At the r2SCAN level, Mg5ZnO6 [C2/m, #12] (300 K) shows a frequency at 50% cumulative lattice thermal conductivity of 92 cm^-1 and a frequency at 90% cumulative lattice thermal conductivity of 379 cm^-1.

At the LDA level, barium orthogermanate [Ama2, #40] shows a theoretical E_g of 3.5 eV.

At the r2SCAN+rVV10 level, C18H12O14Yb2 [P-1] shows a stiffness coefficient c44 of 11.0 GPa, a stiffness coefficient c55 of 14.3 GPa, a stiffness coefficient c66 of 21.5 GPa, a stiffness coefficient c14 of 6.2 GPa, a stiffness coefficient c15 of -6.2 GPa and a stiffness coefficient c16 of -13.7 GPa.

At the r2SCAN level, lithium monoboride [P63/mmc, #194] shows a volume-specific absorption cross-section σ_abs/V of a small sphere in H₂O (400–700 nm) of 13 μm²/μm³ and a volume-specific absorption cross-section σ_abs/V of a small sphere in H₂O (700–1350 nm) of 11 μm²/μm³.

According to r2SCAN+U, Fr4PuO5 [I4, #79] has a maximum local spin magnetic moment μ_spin within a sphere of 1.97 μB.

At the rVV10 level, CH6BF4N3 [R3m, #160] (remark: without LO-TO splitting) shows a highest Γ-point phonon frequency of 3510 cm^-1.

At the r2SCAN level, La4AuGaN [Cmcm, #63] shows a N(E_F) with SOC of 0.87 per eV per atom.

According to r2SCAN, AgPdO(AsO4) [C2/c, #15] has a minimum As–O interatomic distance of 1.71 Å, a minimum Pd–O interatomic distance of 1.98 Å and a minimum Ag–O interatomic distance of 2.15 Å.